First-principles data

Ca12(SO)(O2)5F12 (P1, No. 1) / r2SCAN meta-GGA / B0: 88 GPa
LiBa2CuO4 (P4/mmm, No. 123) / DFT (PBEsol) / B0: 91 GPa
LaPdScS3 (P21/m, No. 11) / r2SCAN meta-GGA / B0: 84 GPa
SrAg2GeSe2S2 (C2, No. 5) / r2SCAN meta-GGA / B0: 43 GPa
SrRuIrAs2 (I-4m2, No. 119) / DFT (PBEsol) / B0: 93 GPa
MoTeO6 (R-3, No. 148) / r2SCAN meta-GGA / B0: 78 GPa
C16H18O6 (P-1, No. 2) / r2SCAN+rVV10 / B0: 14 GPa
K2Li(SCN)3 (Pna21, No. 33) / r2SCAN meta-GGA / B0: 17 GPa
Be2CuInTe4 (I-42m, No. 121) / PET-OMat-S (machine-learned potential) / B0: 49 GPa
La2AlSi (Pmc21, No. 26) / MACE-MPA-0 (machine-learned potential) / B0: 48 GPa
Rb2TiBr2Cl4 (I4/mmm, No. 139) / PET-OMat-S+D3(BJ) (machine-learned potential) / B0: 15 GPa
cubic perovskite BaBiO3 / DFT (PBEsol) / B0: 120 GPa; vs measured: BaBiO3 (C2/m): bulk modulus = 157 GPa (high-pressure X-ray diffraction)
La3Cu2Cd4 (C2/m, No. 12) / PET-MAD-S 1.6 (machine-learned potential) / B0: 57 GPa
Ca3Ag2Zn7 (R-3m, No. 166) / r2SCAN meta-GGA / B0: 64 GPa
TaCoRhIr (Pmmm) / r2SCAN meta-GGA / B0: 265 GPa
La2GeAs (Cmcm, No. 63) / r2SCAN+rVV10 / B0: 68 GPa
Ac2SeTeH2 (P-3m1, No. 164), on the lattice of Ac2SeTeF2 / r2SCAN meta-GGA / B0: 52 GPa
PtAgCu6 (P4/mmm, No. 123) / DFT (PBEsol) / B0: 173 GPa
Mg2FeO3 (Cm) / r2SCAN+U / B0: 170 GPa
ZnSeO3 (Pnma, No. 62) / r2SCAN meta-GGA / B0: 94 GPa
Sc2CuGa3 (Pmm2, No. 25) / r2SCAN+rVV10 / B0: 99 GPa
TlBi2F7 (P21/c, No. 14) / r2SCAN meta-GGA / B0: 26 GPa
LaNiGe3 (I4mm, No. 107) / r2SCAN meta-GGA / B0: 99 GPa
Os4O5 (Cmcm, No. 63) / PET-OMat-S (machine-learned potential) / B0: 164 GPa